DFT results

[PET-MAD (a learned potential that was trained on r2SCAN), at its own relaxed structure and not DFT's] Sc₅Ge₃ (space group P6₃/mcm, #193): unit cell volume = 320.6 Å³, number of formula units Z = 2
[r2SCAN+rVV10] Ru₈Te₁₃S₃ (space group R3, #146): unit cell volume (hexagonal axes) = 1493 Å³, number of formula units Z = 3, volume per atom = 20.74 Å³
[LDA] face-centered cubic barium: cell volume = 215.4 Å³, number of atoms in the cell = 4, volume per atom = 53.84 Å³
[r2SCAN] CdRuF₆ (space group R3̄, #148): cell volume (hexagonal axes, 24 atoms) = 335.3 Å³
[PET-OMAD-S (machine-learned potential)] Na2ZnHfSeS3 (space group Cm): volume of the unit cell = 407.6 Å³, number of formula units Z = 2
[GAM] Rh₃Ge₂ (space group P3̄m1, #164): unit cell volume = 76.42 Å³, number of formula units Z = 1
[r2SCAN-L] LaSc₃N₄ (space group P4/mmm, #123): unit cell volume = 107.3 Å³, number of formula units Z = 1, volume per atom = 13.41 Å³
[PBEsol] InGa2AlP4 (space group Cm): cell volume V (16 atoms) = 342.9 Å³
[r2SCAN+U+rVV10] GaCl (gallium monochloride) (space group Fm3̄m, #225): cell volume (8 atoms) = 213.6 Å³
[r2SCAN] ordered Rb₀.₅K₀.₅Br (space group P4/mmm, #123): unit cell volume = 133.2 Å³, number of atoms in the cell = 4
[LDA] ordered Sn₂Te₂Se₀.₅S₀.₅ (space group P2/m, #10): cell volume (10 atoms) = 277.7 Å³
[PBEsol] ScAl₂GaO₆ (space group R3, #146): cell volume (hexagonal axes, 30 atoms) = 286.2 Å³, volume per atom = 9.539 Å³
[r2SCAN+rVV10] Rb₂HgBr₄ (space group Pbam, #55): unit cell volume = 497.3 Å³, number of atoms in the cell = 14
[r2SCAN] YSc₂In₂N₅ (space group R3m, #160): volume of the conventional unit cell (hexagonal axes) = 375.3 Å³, number of formula units Z = 3
[PET-OMAD-S (machine-learned potential)] ordered In₀.₂₅Ga₀.₅Al₀.₂₅As (space group Cm, #8): volume of the conventional unit cell = 385.2 Å³, number of atoms in the cell = 16, volume per atom = 24.07 Å³
[rigid-ion Morse (force field)] β-cristobalite silica (space group I4̄2d, #122) (remark: doubtful): volume of the unit cell = 204.1 Å³, number of atoms in the cell = 12
[r2SCAN] AgRhTe₄ (space group P2₁/c, #14): unit-cell volume (Z = 2) = 306.5 Å³
[MACE-MPA-0 (machine-learned potential)] Ti5VO10 (space group Amm2): unit cell volume = 381.0 Å³, number of atoms in the cell = 32, volume per atom = 11.91 Å³
[GFN1-xTB (tight binding)] C (carbon) (space group Fmmm, #69): volume of the conventional unit cell (8 atoms) = 68.38 Å³
[r2SCAN] KNi₆O₁₂ (space group I4/m, #87): volume of the unit cell (Z = 4) = 762.3 Å³
[r2SCAN] ScAm2NbO6 (space group P21/c): unit-cell volume (20 atoms) = 259.6 Å³, volume per atom = 12.98 Å³
[PET-OMAD-S (machine-learned potential)] GeSc₂SeTe₃ (space group Imm2, #44): conventional cell volume = 372.3 Å³, number of formula units Z = 2, volume per atom = 26.59 Å³
[PET-OMat-S (machine-learned potential)] LaCrO₃ (lanthanum chromite) (space group R3̄c, #167): conventional cell volume (hexagonal axes, 30 atoms) = 366.7 Å³, volume per atom = 12.22 Å³
[PET-OMat-S (machine-learned potential)] V2Pb (space group I4/mmm): unit cell volume = 102.2 Å³, number of formula units Z = 2, volume per atom = 17.03 Å³
[PBEsol] PtCo₃ (space group Fmmm, #69): unit cell volume = 187.5 Å³, number of atoms in the cell = 16
[PBEsol] Co₂PtNiSi₄ (space group Pm, #6): cell volume (8 atoms) = 99.13 Å³
[PET-OMat-S (machine-learned potential)] ordered Si₀.₅Ge₀.₅O₂ (space group P2/c, #13): volume of the unit cell = 104.3 Å³, number of atoms in the cell = 12
[LDA] ZnO (space group F-43m): unit cell volume (Z = 4) = 89.74 Å³, volume per atom = 11.22 Å³
[r2SCAN+D3(BJ)] WMoSSe₃ (space group Pmn2₁, #31): volume of the unit cell = 238.4 Å³, number of formula units Z = 2
[LDA] Ti₂Mo₅S₁₃ (space group R3, #146): volume of the unit cell (hexagonal axes) = 1978 Å³, number of formula units Z = 6
[MACE-MPA-0+D3(BJ) (machine-learned potential)] TiZr2Se3S3 (space group P1): volume of the conventional unit cell (9 atoms) = 200.8 Å³
[PET-OMAD-S (machine-learned potential)] Al₄As₃Sb (space group P4̄m2, #115): volume of the conventional unit cell = 194.8 Å³, number of formula units Z = 1, volume per atom = 24.35 Å³